Computed values

Calculations on Sc5Sb4Te (space group Immm) with Eliashberg theory (on r2SCAN's linear response, with PBEsol's spin-orbit correction) yield a Sommerfeld coefficient γ (r2SCAN, SOC-corrected where applicable) of 7.04 mJ/(mol K²), a superconducting transition temperature from anisotropic Eliashberg theory in r2SCAN, including any correction for spin-orbit coupling of 0.0 K, an electron-phonon coupling strength from r²SCAN with any correction for spin-orbit interaction of 0.14, a r2SCAN-based isotropic Migdal–Eliashberg critical temperature corrected for spin-orbit interaction where applicable of 0.0 K, a product λ⟨ω²⟩ of EPC constant and mean square phonon frequency of 65.5 meV² and an Allen-Dynes logarithmic average frequency ω_ln (r2SCAN, any SOC correction included) of 18.7 meV.

Calculations on a CdCu2GeSSe3(0 1 0) slab (space group Cm) (top layer CuSe, then CdGeSeS) with r²SCAN yield an outward shift δz of outer Se atoms with respect to mid-slab of 0.24 Å and an outward shift δz of outer Cu atoms with respect to mid-slab of -0.71 Å.

With HSE06 with spin–orbit coupling, we obtain for electrons in AsCaNSr2 (space group Imma) a Seebeck coefficient at room temperature and a carrier concentration of 1e+18 cm⁻³ of -312 μV/K, a Seebeck coefficient at room temperature and a carrier concentration of 1e+19 cm⁻³ of -136 μV/K and a Seebeck coefficient at room temperature and a carrier concentration of 1e+20 cm⁻³ of -40 μV/K.

With r²SCAN, we obtain for an As4Ga2SiZn(1 0 1) slab (space group I-42m) (top layer half a layer of Zn, then As) an occupied surface-state level above the bulk VBM of 0.33 eV and a directionally averaged tensile surface stress of 0.1 N/m.